First-principles data

compound  symmetry  method  result
MgNi11  #12  r2SCAN  closest Ni–Ni contact distance 2.44 Å; distance between the nearest magnesium and nickel atoms 2.49 Å
Cs3SnS3  #15  r2SCAN+rVV10  distance between the nearest tin and sulfur atoms 2.39 Å; distance between the nearest cesium and sulfur atoms 3.40 Å
BaAg2As2  I4/mmm  r2SCAN  closest As–As contact distance 2.60 Å; distance between the nearest silver and arsenic atoms 2.74 Å; distance between the nearest barium and arsenic atoms 3.49 Å
Mn3TiSe6  #146  r2SCAN  distance between the nearest titanium and selenium atoms 2.54 Å; distance between the nearest manganese and selenium atoms 2.56 Å
YAg2Zn9  #166  r2SCAN  closest Zn–Zn contact distance 2.49 Å; distance between the nearest silver and zinc atoms 2.87 Å; distance between the nearest yttrium and zinc atoms 2.98 Å
SrLa7  #71  r2SCAN  closest La–La contact distance 3.61 Å; closest Sr–Sr contact distance 3.80 Å
Sc2ZrAg  #123  r2SCAN  distance between the nearest scandium and silver atoms 2.99 Å; distance between the nearest scandium and zirconium atoms 3.21 Å
Y3Ni6Si2  #229  r2SCAN  distance between the nearest nickel and silicon atoms 2.39 Å; distance between the nearest yttrium and nickel atoms 2.81 Å
Y3Cu2Ga3  #63  r2SCAN  distance between the nearest copper and gallium atoms 2.48 Å; distance between the nearest yttrium and copper atoms 3.01 Å; distance between the nearest yttrium and gallium atoms 3.02 Å
Cs5AgSb2  #166  r2SCAN+rVV10  distance between the nearest silver and antimony atoms 2.66 Å; distance between the nearest cesium and antimony atoms 3.80 Å; distance between the nearest cesium and silver atoms 3.81 Å; closest Cs–Cs contact distance 4.00 Å
MnZrO3  P63cm  r2SCAN+U  distance between the nearest manganese and oxygen atoms 2.06 Å; distance between the nearest zirconium and oxygen atoms 2.07 Å
Co3GaGe2  #191  r2SCAN  distance between the nearest cobalt and germanium atoms 2.40 Å; distance between the nearest cobalt and gallium atoms 2.48 Å